Compound, Space group, Method, Unit cell volume [Å³], Number of formula units Z, Volume per atom [Å³]
Mn₂₁Ge₂C₆, Fm3̄m, PBE, 1146, 4, 9.880